{"formula": "YRhMoO6", "sg": "No. 14", "xc": "r²SCAN", "volume of the conventional unit cell [Å³]": 420.8, "number of formula units Z": 4}
{"formula": "Ta3BiN4O4", "sg": "No. 8", "xc": "GGA-PBEsol", "volume of the conventional unit cell [Å³]": 340.4, "number of formula units Z": 2}
{"formula": "ordered Zr0.25Ti0.75O2", "sg": "No. 6", "xc": "PET-OMat-S (machine-learned potential)", "volume of the conventional unit cell (12 atoms) [Å³]": 216.9}
{"formula": "Sn4Si7C", "sg": "No. 156", "xc": "HSE", "volume of the conventional unit cell (Z = 1) [Å³]": 277.1}
{"formula": "Li3Cd2Cl7", "sg": "Cmc21", "xc": "r²SCAN", "volume of the conventional unit cell (Z = 4) [Å³]": 1038, "volume per atom [Å³]": 21.63}
{"formula": "YScCS", "sg": "No. 186", "xc": "PET-MAD-S 1.6 (machine-learned potential)", "volume of the conventional unit cell [Å³]": 138.8, "number of atoms in the cell": 8, "volume per atom [Å³]": 17.35}
{"formula": "stannite-type Cu2HgSnSe4", "xc": "r²SCAN", "volume of the conventional unit cell (16 atoms) [Å³]": 394.9}
{"formula": "Sr3HfSn2O9", "sg": "No. 123", "xc": "SevenNet-0 (machine-learned potential)", "volume of the conventional unit cell (Z = 1) [Å³]": 210.2, "volume per atom [Å³]": 14.02}
{"formula": "ordered In0.25Al0.75P", "sg": "No. 25", "xc": "GFN1-xTB (tight binding)", "volume of the conventional unit cell [Å³]": 181.3, "number of atoms in the cell": 8}
{"formula": "CoPd", "sg": "No. 51", "xc": "r²SCAN", "volume of the conventional unit cell [Å³]": 52.70, "number of atoms in the cell": 4, "volume per atom [Å³]": 13.17}
{"formula": "BaPd4Ge4", "sg": "No. 87", "xc": "r²SCAN", "volume of the conventional unit cell [Å³]": 359.1, "number of atoms in the cell": 18}
{"formula": "TiNiCu2", "sg": "P4/nmm", "xc": "EAM (force field)", "remark": "doubtful: it relaxed to a cell whose proportions differ from the given one's by over 8%", "volume of the conventional unit cell [Å³]": 106.5, "number of formula units Z": 2, "volume per atom [Å³]": 13.32}